formula & symmetry & theory & maximum local moment m_max [μ_B] & magnetisation μ0M [T] & modulus of the electron spin polarization P(EF) [%] & FM stabilisation energy against the most favourable competing order [meV per magnetic atom] \\
\hline
In₂MnZnCu₂O₆ & Pm & r2SCAN+U & 4.08 & 0.00 & 0.00 & -5 \\
MnAuGe & Cmcm & r²SCAN & 4.02 & 0.00 & 0.00 & -19 \\